Computed values

## Ca2Zn3 (space group Immm)
PBEsol results
unit cell volume (10 atoms): 218.1 Å³